{"formula": "Au₃Pd₄Ti", "sg": "I4/mmm, no. 139", "xc": "r²SCAN", "shear modulus [GPa]": 47.6, "Young's modulus [GPa]": 131, "Poisson ratio": 0.37, "density [g/cm³]": 13.9, "hydrostatic bulk modulus [GPa]": 172, "universal anisotropy index": 0.44}
{"formula": "Ba3TiO5", "sg": "I4/mcm", "xc": "r²SCAN", "bulk modulus [GPa]": 75}
{"formula": "BiAsSe₃", "sg": "P2₁/m, no. 11", "case": "holes", "xc": "r2SCAN with spin–orbit coupling", "remark": "The undoped crystal's own electrons and holes change the coefficient by 10 μV/K or more up to 10¹⁹ per cm³ at 600 K and up to 10²⁰ at 900 K, and the second set's often at heavier doping and lower temperature too. Those values hang on the gap, and on giving electrons and holes the same relaxation time. r2SCAN usually makes a gap too narrow. HSE06 gives these bands a gap of 0.67 eV", "Seebeck coefficient at 900 K (doping 1e+18 per cm³) [μV/K]": 31, "Seebeck coefficient at 900 K (doping 1e+19 per cm³) [μV/K]": 168, "Seebeck coefficient at 900 K (doping 1e+20 per cm³) [μV/K]": 287, "Seebeck coefficient at 900 K (doping 1e+21 per cm³) [μV/K]": 125}
{"formula": "cobalt monoboride", "sg": "Pnma, no. 62", "xc": "r²SCAN", "shear modulus [GPa]": 165, "Young's modulus [GPa]": 424, "Poisson ratio": 0.28, "density [g/cm³]": 7.67, "hydrostatic bulk modulus [GPa]": 325, "universal anisotropy index": 0.23, "experiment": "density = 7.25 g/cm³ (orthorhombic)"}
{"formula": "CaSrNCl", "sg": "P6₃mc, no. 186", "xc": "r2SCAN+D4", "remark": "doubtful", "hole mass (harmonic mean over directions) [m_e]": 3.195}
{"formula": "GaTaNi₂", "sg": "Fm3̄m, no. 225", "xc": "r²SCAN", "theoretical band gap with spin-orbit coupling [eV]": 0.00}
{"formula": "K2EuSiSe5", "sg": "P21/c", "xc": "r2SCAN+rVV10", "nearest neighbours (Si–Se) [Å]": 2.26, "nearest neighbours (Se–Se) [Å]": 2.52, "nearest neighbours (Eu–Se) [Å]": 3.04, "nearest neighbours (K–Se) [Å]": 3.15}
{"formula": "ReTbBa₂O₆", "sg": "Fm3̄m, no. 225", "xc": "r²SCAN", "shear modulus [GPa]": 68.4, "Young's modulus [GPa]": 179, "Poisson ratio": 0.31, "density [g/cm³]": 8.01, "hydrostatic bulk modulus [GPa]": 156, "universal anisotropy index": 0.14}